Calculations on Pt₄LuY₃Sb₄ [P4̄3m, no. 215] with DFT-LDA yield a direction-averaged hole mass m_h (harmonic mean) of 0.108 m0 and a ΔE_mix vs. F4̄3m YPtSb and F4̄3m LuPtSb of 0.663 meV atom⁻¹.